Calculated properties

orthorhombic TiHf2 (Cmmm) / BEEF-vdW / volume of the conventional unit cell: 248.1 Å³ / number of atoms in the cell: 12
monoclinic Zr5ScC3 (Cm) / GGA-PBEsol / conventional cell volume: 303.0 Å³ / number of atoms in the cell: 18
orthorhombic BeZnS2 (Pmc21) / GGA-PBEsol / volume of the conventional unit cell (8 atoms): 132.4 Å³
monoclinic SbAs2Se6 (C2/c) / GGA-PBEsol / volume of the unit cell: 866.0 Å³ / number of formula units Z: 4